Calculated properties

Q: What does PBEsol+DMFT give for Ti₂PtSiGe [Pmc2₁]?
A: The Sommerfeld coefficient γ is 11.305 mJ/(mol K²).

Task: estimate the r2SCAN, harmonic, at constant volume result for Mn₂ZnN [Cmcm].
Answer: CV(298 K) from r2SCAN harmonic phonons 85.2 J/(mol K)

Task: estimate the r2SCAN+rVV10 result for a-Se₀.₆₄Ge₀.₃₆ (remark: a learned potential made the glass).
Answer: vibrational entropy at 300 K 4.76 k_B per atom and zero-point vibrational energy 28.5 meV atom⁻¹

Q: What does r2SCAN+rVV10 give for a-SiZrGeOx (Si:Zr:Ge = 61:21:18) (remark: a learned potential made the glass)?
A: The vibrational entropy at 300 K is 1.97 k_B per atom and the zero-point vibrational energy is 92.2 meV atom⁻¹.

Q: What does DFT (r2SCAN) give for La₅CoGe₂ [Pnma]?
A: The energy above the convex hull is 0.0 meV atom⁻¹, the cohesive energy is 4.62 eV/atom, the total density of states (TDOS) at EF is 0.40 per eV per atom, the bare Sommerfeld coefficient is 7.52 mJ/(mol K²) and the density is 6.56 g cm⁻³.

Task: estimate the DFT (r2SCAN) result for ScMg₁₄In [P4/mmm].
Answer: energy above the convex hull 75 meV atom⁻¹, cohesive energy 1.90 eV/atom, total density of states (TDOS) at EF 0.57 per eV per atom, bare Sommerfeld coefficient 21.4 mJ/(mol K²) and density 2.27 g cm⁻³

Q: What does DFT (r2SCAN) give for Na₃Ca₃AlP₄ [P6₃mc]?
A: The isochoric heat capacity CV at T = 50 K is 59 J/(mol K), the isochoric heat capacity CV at T = 100 K is 152 J/(mol K), the isochoric heat capacity CV at T = 200 K is 229 J/(mol K), the isochoric heat capacity CV at T = 298 K is 252 J/(mol K), the isochoric heat capacity CV at T = 600 K is 268 J/(mol K) and the isochoric heat capacity CV at T = 1000 K is 272 J/(mol K).

Q: What does PBEsol+DMFT give for ZrIrCoAl [F4̄3m] (biaxially strained by +2.4% in the (001) plane)?
A: The Sommerfeld coefficient γ is 17.240 mJ/(mol K²).